Compound; Symmetry; Theory; Result
PbMgLi₂; F4̄3m; PBEsol; conventional cell volume (16 atoms) 321.0 Å³
SnSiGe₂; R3m; PBE; "unit cell volume (hexagonal axes) 312.0 Å³; number of formula units Z 3"
ZnMg₃O₄; Pm3̄m; r2SCAN+rVV10; "cell volume V 74.80 Å³; number of formula units Z 1; volume per atom 9.350 Å³"
Rh₆PrGe₄; P6̄m2; r2SCAN; "unit cell volume 172.2 Å³; number of formula units Z 1; volume per atom 15.65 Å³"
LaC₃N₃; P6₃/m; r2SCAN; "unit-cell volume (14 atoms) 275.8 Å³; volume per atom 19.70 Å³"
V₈Sn₂PaGdO₂₈; P1̄; r2SCAN; conventional cell volume (Z = 2) 1390 Å³
SnSiO₄; C222₁; PBE; "volume of the unit cell 417.7 Å³; number of formula units Z 4"
AlGaZn; C2/m; r2SCAN; unit-cell volume (12 atoms) 195.4 Å³
KRbSSe; P3m1; PET-OMat-S (machine-learned potential); "cell volume (4 atoms) 144.4 Å³; volume per atom 36.10 Å³"
Sc₂TeS; R3m; r2SCAN; "unit-cell volume (hexagonal axes) 253.4 Å³; number of formula units Z 3"
SnN; P6̄2m; r2SCAN; "conventional cell volume 85.83 Å³; number of atoms in the cell 6"
CaSrTe₂; R3̄m; r2SCAN; "cell volume V (hexagonal axes) 421.6 Å³; number of atoms in the cell 12; volume per atom 35.13 Å³"
Li6Ir7Te14; P-3m1; r2SCAN+D4; unit cell volume (Z = 1) 586.4 Å³
ZnLi₃; Fm3̄m; rMS-RPBEl; cell volume V (16 atoms) 272.9 Å³
Ag₂Mg₄CaGe₂; P4/mmm; r2SCAN; volume of the unit cell (Z = 1) 182.9 Å³
Cu₄CaP₂; R3̄m; r2SCAN; cell volume (hexagonal axes, Z = 3) 309.0 Å³